First-principles data

Crystal; Symmetry; System; Theory; Result
Ag-Zn-In compound Ag4Zn8In; Pmm2, orthorhombic; -; r2SCAN meta-GGA; "average partial charge on silver by Bader partitioning -0.31 e; average partial charge on zinc by Bader partitioning 0.13 e; average partial charge on indium by Bader partitioning 0.18 e"
Eu2 Ge1 O8 Os1; C2, monoclinic; calculated at 600 K; r2SCAN meta-GGA; "upper cut-off frequency enclosing 50% of the integrated spectral thermal conductivity κ(ω) for 100 nm grains 62 cm-1; upper cut-off frequency enclosing 90% of the integrated spectral thermal conductivity κ(ω) for 100 nm grains 147 cm-1"
alpha-Si3N4; -; electrons in the conduction band; r2SCAN with spin–orbit coupling; "Seebeck coefficient at 300 K and a carrier concentration of 1e+18 cm⁻³ -527 μV/K; Seebeck coefficient at 300 K and a carrier concentration of 1e+19 cm⁻³ -331 μV/K; Seebeck coefficient at 300 K and a carrier concentration of 1e+20 cm⁻³ -150 μV/K; Seebeck coefficient at 300 K and a carrier concentration of 1e+21 cm⁻³ -53 μV/K"
Fr2Rb2CdSb2 (francium rubidium cadmium antimonide); R-3m, rhombohedral; -; r2SCAN+rVV10; "in-plane (ab) hole effective mass 1.4 m_0; hole effective mass along the c axis 1.1 m_0"
V3N2 (vanadium nitride); R-3c, rhombohedral; -; r2SCAN+rVV10; formation enthalpy -1.21 eV per atom
Ce1 N2 S1 Ta1; P4mm, tetragonal; -; r2SCAN meta-GGA; density of states at the Fermi level with spin-orbit coupling 0.41 per eV per atom
(0001) C14 WBe2 surface; -; outermost layer 3 Be, subsurface W; r2SCAN meta-GGA; vacuum work function 4.90 eV
C17H16N2; P-1, triclinic; Vac_{C}, crystallographic site 2i, (x, y, z) = (0.15, 0.85, 0.67); r2SCAN+rVV10 with HSE06 band edges; "zero-phonon line for hole capture in charge state -1 3.25 eV; Franck–Condon shift for hole capture at charge -1 1.04 eV; E_em (radiative h⁺ capture, initial charge -1) 2.21 eV; free-to-bound emission linewidth at 300 K (hole capture in charge state -1) 0.65 eV"